| compound | symmetry | system | theory | result |
|---|---|---|---|---|
| ZrNiSi | P2<sub>1</sub>/m | - | r²SCAN | g(E<sub>F</sub>) 0.32 per eV per atom |
| LaMg<sub>4</sub>Co | Pmma | (101) surface, terminated by a half layer of Mg, with La beneath | r²SCAN | surface energy σ 0.82 J/m² |